DFT results

When a C–C defect pair (C<sub>O</sub>–C<sub>O</sub>) in c-In<sub>2</sub>O<sub>3</sub> is calculated with PBE0 (remark: C_O–C_O(+8) is lower with its parts further apart; C_O–C_O(+8) may not be converged; C_O–C_O(+6) may not be converged; a level of C_O–C_O may be missing), the transition level (+8/+6) above E<sub>v</sub> is 0.73 eV. When a substitutional N impurity at the Se site in ZnCd<sub>2</sub>Se<sub>2</sub>S in No. 36 is calculated with r2SCAN+rVV10 with HSE06 band edges (remark: further charges may be stable), the acceptor level (0/-1) above E<sub>v</sub> is 0.27 eV and the acceptor level (0/-1) below E<sub>c</sub> is 1.76 eV. When S vacancy in rock-salt BaS in Fm-3m is calculated with HSE06 (remark: further charges may be stable), the double donor level (+2/+1) above E<sub>v</sub> is 1.88 eV, the double donor level (+2/+1) below E<sub>c</sub> is 1.24 eV, the donor level (+1/0) above E<sub>v</sub> is 3.04 eV and the donor level (+1/0) below E<sub>c</sub> is 0.08 eV. When Sb on Te's site in Rb2Te3 in Pnma (site 4c at 0.38 0.25 0.17) is calculated with DD-RSH-CAM, the donor level (+1/0) above E<sub>v</sub> is 0.12 eV, the donor level (+1/0) below E<sub>c</sub> is 1.51 eV, the acceptor level (0/-1) above E<sub>v</sub> is 1.09 eV and the acceptor level (0/-1) below E<sub>c</sub> is 0.54 eV. We ran DD-RSH-CAM on N vacancy in Ga3AlN4 in P-43m and found that its acceptor level (0/-1) above E<sub>v</sub> is 4.09 eV and its acceptor level (0/-1) below E<sub>c</sub> is 0.05 eV. When a substitutional Li impurity at the Mg site in ordered Mg<sub>0.4</sub>Cd<sub>0.6</sub>Te<sub>0.2</sub>S<sub>0.8</sub> in No. 119 is calculated with r2SCAN+rVV10 with HSE06 band edges, the acceptor level (0/-1) above E<sub>v</sub> is 0.11 eV and the acceptor level (0/-1) below E<sub>c</sub> is 1.66 eV. We ran DD-RSH-CAM on a substitutional F impurity at the Se site in Ca<sub>3</sub>SeS<sub>2</sub> in No. 164 and found that its donor level (+1/0) above E<sub>v</sub> is 3.79 eV and its donor level (+1/0) below E<sub>c</sub> is 0.05 eV. When a substitutional Si impurity at the Al site in melt-quenched amorphous Al<sub>25</sub>Hf<sub>12.5</sub>O<sub>62.5</sub> (averaged over sites) is calculated with r²SCAN (remark: the same calculation in HSE06 failed its lab check; a learned potential made the glass), the donor level (+1/0) above E<sub>v</sub> is 4.03 eV, the acceptor level (0/-1) above E<sub>v</sub> is 3.45 eV and the transition level (+1/-1) above E<sub>v</sub> is 3.74 eV. We ran r2SCAN+rVV10 with HSE06 band edges on a substitutional Ta impurity at the W site in 3R-WS<sub>2</sub> in No. 160 and found that its acceptor level (0/-1) above E<sub>v</sub> is 0.09 eV and its acceptor level (0/-1) below E<sub>c</sub> is 1.51 eV. We ran HSE06 on a Si self-interstitial in Mg<sub>2</sub>SiO<sub>4</sub> in No. 36 (remark: further charges may be stable) and found that its transition level (+4/+2) above E<sub>v</sub> is 2.72 eV, its transition level (+4/+2) below E<sub>c</sub> is 4.03 eV, its transition level (+2/0) above E<sub>v</sub> is 4.77 eV and its transition level (+2/0) below E<sub>c</sub> is 1.97 eV. We ran r2SCAN with HSE06 band edges on the O vacancy in Hg<sub>2</sub>SrO<sub>2</sub>Cl<sub>2</sub> in No. 14 (crystallographic site 4e, x/a = 0.15, y/b = 0.68, z/c = 0.73) (remark: further charges may be stable) and found that its transition level (+2/0) above E<sub>v</sub> is 1.33 eV and its transition level (+2/0) below E<sub>c</sub> is 1.76 eV. When interstitial Bi in YBiO4 in P2/c is calculated with DD-RSH-CAM, the transition level (+5/+3) above E<sub>v</sub> is 1.85 eV, the transition level (+5/+3) below E<sub>c</sub> is 1.19 eV, the transition level (+3/+1) above E<sub>v</sub> is 2.57 eV and the transition level (+3/+1) below E<sub>c</sub> is 0.47 eV. When Cl on O's site in MgO2 in Pa-3 is calculated with HSE06, the donor level (+1/0) above E<sub>v</sub> is 2.21 eV, the donor level (+1/0) below E<sub>c</sub> is 4.14 eV, the acceptor level (0/-1) above E<sub>v</sub> is 3.35 eV and the acceptor level (0/-1) below E<sub>c</sub> is 3.01 eV. When the Mg vacancy in MgB<sub>9</sub>N in No. 166 is calculated with r2SCAN with HSE06 band edges (remark: further charges may be stable), the double acceptor level (-1/-2) above E<sub>v</sub> is 1.06 eV and the double acceptor level (-1/-2) below E<sub>c</sub> is 1.31 eV. We ran r2SCAN with HSE06 band edges on Al on Zn's site in Zn2Ge2AsP3 in C2 and found that its donor level (+1/0) above E<sub>v</sub> is 1.76 eV and its donor level (+1/0) below E<sub>c</sub> is 0.03 eV. We ran DD-RSH-CAM on the Ag vacancy in SnAg<sub>2</sub>Te<sub>2</sub>Se in No. 36 and found that its acceptor level (0/-1) above E<sub>v</sub> is 0.08 eV and its acceptor level (0/-1) below E<sub>c</sub> is 0.59 eV.